Compound  Space group  Case  Functional  Remark  PL FWHM (300 K, hole capture, initial charge 0) [eV]
triclinic SrSb₂F₁₂  #2  point defect V_F, atomic position 2i: 0.44, 0.79, 0.09  r2SCAN+rVV10 with HSE06 band edges  further charges may be stable  0.80